Computed values

| compound | space group | method | result |
|---|---|---|---|
| antiperovskite Sc₃CSn | - | PBEsol | unit cell volume (Z = 1) 90.16 Å³; volume per atom 18.03 Å³ |
| dirhodium trisulfide | No. 60 | PET-OMat (a learned potential that was trained on PBE), at its own relaxed structure and not DFT's | conventional cell volume 318.6 Å³; number of formula units Z 4 |
| TaNb6In | Pm-3 | r2SCAN | cell volume 148.0 Å³; number of formula units Z 1 |
| TiTaGeSi3 | C2 | PBE | volume of the conventional unit cell 179.4 Å³; number of formula units Z 2 |
| Al₄CoRu₂ | No. 166 | HSE06 | volume of the conventional unit cell (hexagonal axes) 293.3 Å³; number of atoms in the cell 21 |
| HfRu6Zn | P-6m2 | MACE-MPA-0 (machine-learned potential) | cell volume 119.0 Å³; number of atoms in the cell 8; volume per atom 14.88 Å³ |
| Al₂PtRh₂IrMn₂ | No. 115 | HSEsol | cell volume (Z = 1) 108.8 Å³ |
| C₁₂H₁₁N₃O | No. 4 | r²SCAN+rVV10 | unit-cell volume 490.9 Å³; number of formula units Z 2 |
| Pt₅ScSb | No. 123 | r2SCAN | unit cell volume 121.1 Å³; number of formula units Z 1 |
| Al₂ZnNi₂Co | No. 123 | r2SCAN | volume of the unit cell (Z = 1) 69.18 Å³; volume per atom 11.53 Å³ |
| Bi₂Ba₅OTe | No. 123 | LAK | unit cell volume 371.7 Å³; number of atoms in the cell 9 |
| MgCuZn2 | P63/mmc | PBEsol | cell volume (Z = 2) 121.5 Å³ |
| dwornikite (NiSO₄·H₂O) | - | r²SCAN+D3 | unit cell volume (36 atoms) 336.2 Å³ |
| Cs2S | P63/mmc | r²SCAN+rVV10 | unit cell volume 221.1 Å³; number of atoms in the cell 6 |
| C₃Si₅ | No. 160 | GFN1-xTB (tight binding) | cell volume (hexagonal axes) 327.3 Å³; number of atoms in the cell 24; volume per atom 13.64 Å³ |
| ordered Mg₀.₅Cd₀.₅ClBr | No. 8 | PBE+D3(BJ) | volume of the unit cell (12 atoms) 308.7 Å³ |
| PtLa | No. 63 | revTPSS | volume of the conventional unit cell (8 atoms) 197.6 Å³ |
| Al₂CeSi₂ | No. 164 | r2SCAN | volume of the unit cell (5 atoms) 106.2 Å³ |
| NbGaSr₂O₆ | No. 87 | MACE-MPA-0 (machine-learned potential) | unit-cell volume 254.9 Å³; number of atoms in the cell 20 |
| SnAs4Se7 | P-3m1 | r²SCAN+rVV10 | volume of the unit cell (Z = 1) 283.0 Å³ |
| Fe₃Hf₂As₂ | No. 160 | HSE06 | unit cell volume (hexagonal axes) 293.4 Å³; number of formula units Z 3 |
| PbHfSi₂CGe₃ | No. 8 | r²SCAN+SOC | volume of the conventional unit cell 333.5 Å³; number of atoms in the cell 16 |
| Au₃AsSe₄ | No. 121 | MACE-MPA-0 (machine-learned potential) | unit cell volume 426.0 Å³; number of atoms in the cell 16; volume per atom 26.62 Å³ |
| SnZrGeSiO₈ | No. 2 | MACE-MPA-0 (machine-learned potential) | unit-cell volume 129.1 Å³; number of formula units Z 1 |